Within r2SCAN, harmonic, Rb2ScSbSe4 (R-3m) is found to have a most imaginary phonon (negative, or 0 if there is none) by r2SCAN of -34 cm⁻¹.